PBEsol run on intermetallic CaMgIn (I4/mmm, #139) finished: density of states within about 0.4 eV of the Fermi energy = 0.679 states/eV per atom
r2SCAN+rVV10 run on lanthanum manganese rhodium germanide La2MnRh4Ge3 (P-4m2, #115), neutral Va_La center, 30-atom host supercell (remark: not the ground state) finished: density of states within about 0.4 eV of the Fermi energy = 0.528 states/eV per atom, spin polarization near the Fermi level = -6.56 %, total spin magnetic moment of the cell = 12.39 μB, largest atomic spin magnetic moment = 4.034 μB
PBEsol run on copper lead fluoride CuPbF6 (P-3, #147) (remark: doubtful) finished: density of states within about 0.4 eV of the Fermi energy = 0.225 states/eV per atom, spin polarization near the Fermi level = -46.23 %, largest atomic spin magnetic moment = 0.684 μB, energy relative to the R-3 ordering = 24.91 meV/atom
PBEsol run on intermetallic RuWCo2 (P2/m, #10), (4,4) superlattice finished: density of states within about 0.4 eV of the Fermi energy = 1.034 states/eV per atom, spin polarization near the Fermi level = 3.07 %, largest atomic spin magnetic moment = 0.574 μB
HSE12s run on Pt12Si3Ge (P-42m, #111) finished: density of states within about 0.4 eV of the Fermi energy = 0.243 states/eV per atom
PBEsol run on Sn4Ge11Si (P3m1, #156), neutral Va_Ge center (site 1 of 11), 48-atom host supercell finished: density of states within about 0.4 eV of the Fermi energy = 0.189 states/eV per atom
HSE06 run on niobium rhodium silicide NbRh5Si (P4/mmm, #123), neutral Si_Rh center (11-fold site), 28-atom host supercell finished: density of states within about 0.4 eV of the Fermi energy = 0.479 states/eV per atom
r2SCAN run on Au3InBi (P3m1) finished: density of states within about 0.4 eV of the Fermi energy = 0.339 states/eV per atom
r2SCAN run on lacunar spinel V4GaSe8 (F-43m, #216) finished: density of states within about 0.4 eV of the Fermi energy = 0.401 states/eV per atom, spin polarization near the Fermi level = 19.99 %, largest atomic spin magnetic moment = 1.359 μB
r2SCAN+SOC run on intermetallic Au8Ga3Sn2 (C2/m, #12), Ge_Ga center (8-fold site), site fraction 1/6 finished: density of states within about 0.4 eV of the Fermi energy = 0.300 states/eV per atom
PBEsol run on ZrNbGe2Sb2 (P4mm, #99), neutral C_i center, 24-atom host supercell finished: density of states within about 0.4 eV of the Fermi energy = 0.325 states/eV per atom
r2SCAN run on intermetallic FePtPdNi (Amm2, #38), neutral Pt_Ni center (site 1 of 2), 32-atom host supercell finished: density of states within about 0.4 eV of the Fermi energy = 0.636 states/eV per atom, spin polarization near the Fermi level = -52.99 %, total spin magnetic moment of the cell = 39.57 μB, largest atomic spin magnetic moment = 3.484 μB